DFT results

[GGA-PBEsol] LaAuO3 [R-3c]: volume of the unit cell (hexagonal axes, 30 atoms) = 408.7 Å³